Calculated properties

- TlIn3H4O4 (#1): HSE06+D3(BJ) lowest optical phonon frequency at Γ (imaginary shown as negative) 38.04 cm⁻¹
- Y3BiO6 (#36): r2SCAN cell volume per atom 14.4 Å3/atom
- Sr6BiFe(BO3)6 (#148): r²SCAN+U compression modulus 84 GPa
- Ce2ReAl3 (#194): r2SCAN absolute value of the spin moment μS at the Ce site (SOC included) 0.62 μB
- K2In2B2P4O16(OH)2 (#2): r2SCAN elastic stiffness C44 38.8 GPa, elastic stiffness C55 33.9 GPa, elastic stiffness C66 40.6 GPa, elastic stiffness C14 -8.6 GPa, elastic stiffness C15 4.7 GPa, elastic stiffness C16 0.7 GPa
- In2BiTe (#166): r²SCAN+rVV10 theoretical band-gap energy (incl. SOC) 0.00 eV
- VCoNi2 (#119): r2SCAN V 3d partial density of states at the Fermi level per eV per V atom 0.65, Co 3d partial density of states at the Fermi level per eV per Co atom 0.57, Ni 3d partial density of states at the Fermi level per eV per Ni atom 0.62
- Mg2PdO4 (#65): r2SCAN nearest-neighbour bond length d(Pd–O) 2.00 Å, nearest-neighbour bond length d(Mg–O) 2.12 Å